Calculated properties

[r2SCAN+rVV10] Rb₂MgGeTe₄ in I4̄2m, No. 121: electron effective mass in the ab plane = 0.39 mₑ, effective mass of electrons along the crystallographic c axis = 0.48 mₑ
[r2SCAN + spin-orbit coupling] ordered In₀.₅Al₀.₅Se in C2/c, No. 15 (remark: The undoped crystal's own electrons and holes change the coefficient by 10 μV/K or more up to 10¹⁸ per cm³ at 600 K and up to 10¹⁹ at 900 K, and the second set's often at heavier doping and lower temperature too. Those values, of which some even have their sign reversed, hang on the gap, and on giving electrons and holes the same relaxation time. r2SCAN usually makes a gap too narrow. HSE06 gives these bands a gap of 0.56 eV): Seebeck coefficient α (undoped, direction of maximum σ, T = 300 K) = -502 uV/K, Seebeck coefficient α (undoped, direction of maximum σ, T = 600 K) = -307 uV/K, Seebeck coefficient α (undoped, direction of maximum σ, T = 900 K) = -250 uV/K, undoped Seebeck coefficient along the second-best conducting direction at room temperature = 119 uV/K, undoped Seebeck coefficient along the second-best conducting direction at 600 K = 108 uV/K, undoped Seebeck coefficient along the second-best conducting direction at 900 K = 106 uV/K